compound, symmetry, case, functional, remark, result, expt.
Ga2Zn9Y3, Immm, -, r2SCAN, -, energy above hull 50 meV/atom; cohesive energy 2.65 eV/atom; states at Fermi level 0.40 per eV per atom; unenhanced Sommerfeld coefficient 13.0 mJ/(mol K²); density 6.67 g/cm³, -
Ba5Ag2Au, C2/c, -, r2SCAN, -, energy above hull 31 meV/atom; cohesive energy 2.74 eV/atom; states at Fermi level 0.87 per eV per atom; unenhanced Sommerfeld coefficient 16.40 mJ/(mol K²); density 5.19 g/cm³; formation energy with spin-orbit coupling -0.319 eV/atom, -
GaNb4C2, R-3m, -1% strain applied along the [11-20] axis, PBEsol+DMFT, -, electronic heat capacity coefficient γ 8.239 mJ/(mol K²), -
BaSr3Zr4O12, Pm, -, r2SCAN, -, isochoric heat capacity (50 K) 82 J/(mol K); isochoric heat capacity (100 K) 202 J/(mol K); isochoric heat capacity (200 K) 346 J/(mol K); isochoric heat capacity (298 K) 412 J/(mol K); isochoric heat capacity (600 K) 472 J/(mol K); isochoric heat capacity (1000 K) 488 J/(mol K), -
a-Nb7Si3, -, -, r2SCAN, a learned potential made the glass, vibrational entropy at 300 K 3.48 k_B per atom; zero-point energy 39.6 meV/atom, -
ZnRu2Ta, P4/mmm, -, r2SCAN, -, energy above hull 0.0 meV/atom; cohesive energy 5.91 eV/atom; states at Fermi level 0.50 per eV per atom; unenhanced Sommerfeld coefficient 4.68 mJ/(mol K²); density 12.83 g/cm³; formation energy with spin-orbit coupling -0.412 eV/atom, -
pyrite-type SiO2, Pa-3, -, r2SCAN, -, lowest optical phonon at the zone centre (negative if imaginary) 345.9 cm⁻¹; mean linear thermal expansion coefficient at 300 K 4.463 10⁻⁶/K; mean Grüneisen parameter at 300 K 1.473; heat capacity at constant pressure at 300 K 42.39 J/(mol K); entropy at 298.15 K 24.129 J/(mol K), "SiO2 (amorphous, fused quartz fiber): linear thermal expansion coefficient 0.5 10⁻⁶/K; SiO2 (quartz, P3121): heat capacity 44.4 J/(mol K) (300 K, constant stress); SiO2 (α): Grüneisen parameter 0.7; SiO2 (γ-tridymite): standard entropy 10.4 cal/(mol K) (298 K, low-temperature form, below 390 K)"
Cu2PdLa, Pmma, -, "a learned potential, quasi-harmonic to first order, at constant pressure, without any electrons' part, on a structure that the potential relaxed and DFT didn't", -, heat capacity at constant pressure at 300 K by a learned potential 98.4 J/(mol K), -
InIr5Sc4, P4/mmm, -, r2SCAN, -, energy above hull 24 meV/atom; cohesive energy 6.36 eV/atom; states at Fermi level 0.15 per eV per atom; unenhanced Sommerfeld coefficient 3.5 mJ/(mol K²); density 12.57 g/cm³; formation energy with spin-orbit coupling -0.923 eV/atom, -
MnCoAs2, P-3m1, -, r2SCAN, -, energy above hull 3 meV/atom; cohesive energy 3.76 eV/atom; states at Fermi level 0.32 per eV per atom; unenhanced Sommerfeld coefficient 2.96 mJ/(mol K²); density 7.09 g/cm³, -
IrPtAl2, P4/mmm, -, r2SCAN, -, energy above hull 89 meV/atom; cohesive energy 5.98 eV/atom; states at Fermi level 0.29 per eV per atom; unenhanced Sommerfeld coefficient 2.76 mJ/(mol K²); density 13.16 g/cm³; formation energy with spin-orbit coupling -0.952 eV/atom, -
Zr2FePd, P4/mmm, -, PBEsol+DMFT, -, electronic heat capacity coefficient γ 18.828 mJ/(mol K²), -
Bi3GeS6, Cmc21, -, r²SCAN+rVV10, -, energy above hull 100 meV/atom; cohesive energy 3.35 eV/atom; states at Fermi level 0.42 per eV per atom; unenhanced Sommerfeld coefficient 9.8 mJ/(mol K²); density 5.92 g/cm³; formation energy with spin-orbit coupling -0.277 eV/atom, -
NiC2O4, P21/c, -, "r²SCAN+U, quasi-harmonic to first order, at constant pressure, with the electrons' part, if any", -, heat capacity at constant pressure at 300 K by r2SCAN+U 104.3 J/(mol K), -
ReNiSn, P-43m, at 10 GPa, PBEsol+DMFT, -, electronic heat capacity coefficient γ 8.691 mJ/(mol K²), -
ordered Si0.5Ge0.25Sn0.25, P-4m2, -, PBEsol, -, entropy at 298.15 K 28.78 J/(mol K), -